DFT results

Calculations on Mg4Au3As (R-3m) with r²SCAN yield a DOS at E_F with SOC of 0.28 per eV per atom.
Calculations on Mn3I7Br (P3m1) with r2SCAN+U+rVV10 yield a DOS at E_F with SOC of 0.84 per eV per atom.
With r2SCAN+rVV10, we obtain for Ca3PtBi2 (Pnma) a DOS at E_F with SOC of 0.04 per eV per atom.
Calculations on Nb3V3Ir2 (Pmm2) with r²SCAN yield a DOS at E_F with SOC of 0.57 per eV per atom and a spin-orbit-corrected cohesive energy E_coh of 6.18 eV/atom.
With r²SCAN, we obtain for Hf3Au2 (I4/mmm) a DOS at E_F with SOC of 1.12 per eV per atom.
Calculations on Ta4BTe5 (C2/m) with r²SCAN yield a DOS at E_F with SOC of 0.28 per eV per atom.
With r²SCAN, we obtain for Zr5InSb3 (P6_3/mcm) a DOS at E_F with SOC of 0.37 per eV per atom.
With r²SCAN, we obtain for Mg5Pd6Bi (Cmmm) a DOS at E_F with SOC of 0.35 per eV per atom.
With r2SCAN+rVV10, we obtain for CuTeSe (Pnma) a DOS at E_F with SOC of 0.40 per eV per atom.
With r²SCAN, we obtain for HfNi4Pt (F-43m) a DOS at E_F with SOC of 0.65 per eV per atom and a spin-orbit-corrected cohesive energy E_coh of 5.42 eV/atom.
With r2SCAN+rVV10, we obtain for ordered PtTe0.5Se0.5 (R3m) a DOS at E_F with SOC of 0.49 per eV per atom.
With r²SCAN, we obtain for HoIr2Si2 (I4/mmm) a DOS at E_F with SOC of 0.36 per eV per atom.
Calculations on BaMg2Ag2Sn2 (R-3m) with r²SCAN yield a DOS at E_F with SOC of 0.28 per eV per atom.
With r²SCAN, we obtain for Fe6Pd12Au (R-3) a DOS at E_F with SOC of 0.62 per eV per atom.
Calculations on Y3Ru2Sn (P4/mmm) with r²SCAN yield a DOS at E_F with SOC of 0.40 per eV per atom.
With r2SCAN+rVV10, we obtain for La2Ag3SnSe6 (C2/m) a DOS at E_F with SOC of 0.37 per eV per atom.
Calculations on NiAuSn2 (Pmmn) with r²SCAN yield a DOS at E_F with SOC of 0.43 per eV per atom.
With r²SCAN, we obtain for YPbSn (Cmcm) a DOS at E_F with SOC of 0.48 per eV per atom.
With r²SCAN, we obtain for Sr5Ta5O17 (Pnnm) a DOS at E_F with SOC of 0.09 per eV per atom.
With r²SCAN, we obtain for ZrIrP (P2_1/m) a DOS at E_F with SOC of 0.28 per eV per atom and a spin-orbit-corrected cohesive energy E_coh of 6.35 eV/atom.
Calculations on Ce2USe4 (I-42d) with r2SCAN+rVV10 yield a DOS at E_F with SOC of 0.62 per eV per atom.
With r²SCAN, we obtain for Rh9Ir2Pd (P4/mmm) a DOS at E_F with SOC of 1.16 per eV per atom.
Calculations on Sc4FePt (C2/c) with r²SCAN yield a DOS at E_F with SOC of 0.69 per eV per atom and a spin-orbit-corrected cohesive energy E_coh of 4.75 eV/atom.
With r²SCAN, we obtain for HfNiSi (P6_3mc) a DOS at E_F with SOC of 0.19 per eV per atom and a spin-orbit-corrected cohesive energy E_coh of 5.94 eV/atom.